Calculated properties

* Tl3DyTm2Se6 [C2/m]: r2SCAN+rVV10 electron effective mass for density of states calculations 2.5 mₑ, electron effective density of states (Nc) at 300 K 9.6e+19 per cm³, CB1–CB2 separation 0.06 eV, hole effective mass 0.28 mₑ, m*_DOS,h 0.31 mₑ, effective density of states in the valence band at 300 K 4.4e+18 per cm³
* MgHgCd2S4 [I-42m], Ni on Mg's site, in the growth that favours it most: r2SCAN+rVV10 with HSE06 band edges formation energy at the VBM for charge state +1 -0.15 eV, formation energy at the VBM for charge state 0 0.47 eV, formation energy at the VBM for charge state -1 2.63 eV, formation energy at the VBM for charge state -2 5.67 eV
* AuCoP [P4/nmm]: PBEsol lowest Γ-point phonon frequency excluding acoustic modes (imaginary reported as negative) 41.51 cm-1
* Co3CuSb12 [R-3]: r²SCAN n(Sb 5p) per atom summed over filled states 3.3, normalized first moment of the occupied Sb 5p projected density of states about E_F -3.49 eV
* ScSbSe3 [R3m]: r2SCAN+rVV10 and r2SCAN maximum longitudinal piezoelectric modulus e 1.50 C m⁻², maximum longitudinal piezoelectric strain coefficient 20.5 pC/N, maximum shear piezoelectric coefficient d 38.2 pC/N, magnitude of the hydrostatic piezoelectric coefficient d_h 19.4 pC/N, highest longitudinal piezoelectric coefficient g 124 mV m/N, highest thickness coupling coefficient k_t² 11.1 %
* LaAgTeS [R-3m]: r2SCAN+rVV10 occupied Te 5s band center relative to the valence band maximum -10.83 eV, n(Te 5p) per atom summed over filled states 4.8, occupied Te 5p band center relative to the valence band maximum -2.29 eV, n(S 3p) per atom summed over filled states 4.7, occupied S 3p band center relative to the valence band maximum -2.53 eV
* LiRh4In3 [I4/mmm]: r²SCAN Drude plasma frequency 5.41 eV, root-mean-square Fermi velocity 7.26 ×10⁵ m/s, product of resistivity and mean free path 13.2 ×10⁻¹⁶ Ω m², minimum plasma frequency 5.29 eV, ħω_p (max) 5.47 eV, ρλ product along the best axis 12.9 ×10⁻¹⁶ Ω m²
* TaW5Mo3 [P-1]: r²SCAN d_NN(W–Mo) 2.71 angstrom, smallest tungsten–tungsten separation d_min 2.71 angstrom, smallest molybdenum–molybdenum separation d_min 2.74 angstrom, d_NN(Ta–Mo) 2.75 angstrom
* HoAu3Ga7 (20-25) [R-3c]: r2SCAN+rVV10 γ_surf 1.31 J/m^2
* BaCa4Te5 [C2/m], hole carriers: HSE06 + SOC Seebeck coefficient S at T = 900 K and doping concentration 1e+18 cm⁻³ 596 μV/K, Seebeck coefficient S at T = 900 K and doping concentration 1e+19 cm⁻³ 399 μV/K, Seebeck coefficient S at T = 900 K and doping concentration 1e+20 cm⁻³ 209 μV/K, Seebeck coefficient S at T = 900 K and doping concentration 1e+21 cm⁻³ 65 μV/K
* LaSbS2F2 [Pmn21], +0.75% biaxial strain in the (001) plane: HSE06 theoretical lowest direct bandgap 2.539 eV
* luzonite-type InGa3P4 [P-43m]: r²SCAN strongest IR peak position 340 cm-1, integrated molar absorption coefficient of the strongest IR band 2694 km/mol, total infrared absorption intensity 2754 km/mol, highest infrared-active longitudinal optical mode frequency 379 cm-1